PBEsol+DMFT gives TiBiS2 (P-6m2) a coefficient of the T-linear term in the electronic heat capacity of 12.684 mJ/(mol K²).
r²SCAN gives lanthanum fluorosulfide (LaSF) (P-6m2) a lowest zone-center optical phonon frequency (negative if imaginary) of 136.4 cm⁻¹, a linear CTE α_avg (300 K) of 11.57 ppm/K, an in-plane (⊥ c) coefficient of linear thermal expansion at 300 K of 9.558 ppm/K, a linear thermal expansion coefficient parallel to the c axis at 300 K of 15.60 ppm/K, an average Grüneisen parameter at 300 K of 1.662 and an isobaric heat capacity at 300 K of 69.39 J/(mol K).
PBEsol+DMFT gives VS (Pnma) a coefficient of the T-linear term in the electronic heat capacity of 7.068 mJ/(mol K²).
r²SCAN gives CaGe2PdRh (I-4m2) an E_hull of 31 meV per atom, a crystal binding energy relative to isolated atoms of 4.64 eV/atom, a density of states at the Fermi level of 0.53 per eV per atom, a γ_band of 6.20 mJ/(mol K²) and a mass density of 7.21 g/cm³.
r²SCAN gives amorphous Cu44Zr29Ni16B11 (remark: a learned potential made the glass) a density of states at the Fermi level of 0.57 per eV per atom and an unrenormalised electronic heat capacity coefficient of 1.7 ×10⁻⁴ k_B/K per atom.
r²SCAN predicts that YMg4S5 (I4/mmm) has an E_hull of 70 meV per atom, a crystal binding energy relative to isolated atoms of 4.30 eV/atom, a density of states at the Fermi level of 0.15 per eV per atom, a γ_band of 3.6 mJ/(mol K²) and a mass density of 3.09 g/cm³.
r²SCAN gives Ca3S8ScY3 (R-3m) an E_hull of 16 meV per atom, a crystal binding energy relative to isolated atoms of 5.46 eV/atom, a density of states at the Fermi level of 0.26 per eV per atom, a γ_band of 9.2 mJ/(mol K²) and a mass density of 3.32 g/cm³.
r2SCAN+U predicts that MnO6Sm2Ti (P21/c) has a molar heat capacity at constant volume at 50 K of 33 J/(mol K), a molar heat capacity at constant volume at 100 K of 85 J/(mol K), a molar heat capacity at constant volume at 200 K of 162 J/(mol K), a molar heat capacity at constant volume at 298 K of 200 J/(mol K), a molar heat capacity at constant volume at 600 K of 235 J/(mol K) and a molar heat capacity at constant volume at 1000 K of 244 J/(mol K).